First-principles data

Compound, Symmetry, Functional, Result
V₁₂NiPt₃ intermetallic, "Pmmm, no. 47", r2SCAN, hull distance 16 meV atom⁻¹; cohesive energy per atom 5.26 eV atom⁻¹; density of states at the Fermi energy 1.06 per eV per atom; bare electronic specific heat coefficient γ 39.8 mJ/(mol K²); theoretical density 9.67 g/cm^3; SOC-corrected formation energy -0.413 eV atom⁻¹
CaSb₃Se₆, "P2₁/m, no. 11", r2SCAN+rVV10, hull distance 56 meV atom⁻¹; cohesive energy per atom 3.31 eV atom⁻¹; density of states at the Fermi energy 0.25 per eV per atom; bare electronic specific heat coefficient γ 6.0 mJ/(mol K²); theoretical density 5.38 g/cm^3; SOC-corrected formation energy -0.622 eV atom⁻¹
Mg5ZnO6, C2/m, r2SCAN, heat capacity Cv at 50 K 10 J/(mol K); heat capacity Cv at 100 K 59 J/(mol K); heat capacity Cv at 200 K 169 J/(mol K); heat capacity Cv at 298 K 226 J/(mol K); heat capacity Cv at 600 K 277 J/(mol K); heat capacity Cv at 1000 K 292 J/(mol K)
actinium gallium sulfide Ac₂Ga₂S, "R-3m, no. 166", r2SCAN+rVV10, hull distance 0.0 meV atom⁻¹; cohesive energy per atom 4.79 eV atom⁻¹; density of states at the Fermi energy 0.37 per eV per atom; bare electronic specific heat coefficient γ 4.30 mJ/(mol K²); theoretical density 7.71 g/cm^3; SOC-corrected formation energy -1.419 eV atom⁻¹